DFT results

According to r2SCAN+rVV10, BaPdTe in I41md has a bulk modulus of 59 GPa. At the r2SCAN+rVV10 with HSE06 band edges level, N on S's site in Ba2BiInS5 in Cmc21 (site 4a at 0 0.04 0.63) (remark: further charges may be stable) shows a transition level above valence band (0/-1) of 0.58 eV and a transition level below conduction band (0/-1) of 1.70 eV. At the r²SCAN level, chalcopyrite ZnSiAs2 in I-42d shows a lowest optical phonon at the zone centre (negative if imaginary) of 81.22 cm⁻¹, a mean electronic relative permittivity of 10.99 and a long-wavelength refractive index (mean over directions) of 3.315. As measured, it has an electronic permittivity of 10.475 (along c) and a refractive index of 3.19 (chalcopyrite, at 10600 nm). At the HSE06 level, the point defect V_Se in La3CuSiSe7 in P63 (site 6c at 0.11 0.58 0.73) (remark: further charges may be stable) shows a transition level above valence band (+2/0) of 0.94 eV and a transition level below conduction band (+2/0) of 1.34 eV.